zinc tin nitride (ZnSnN2) (#6)
functional: r²SCAN
volume of the conventional unit cell: 161.6 Å³
number of atoms in the cell: 12
volume per atom: 13.47 Å³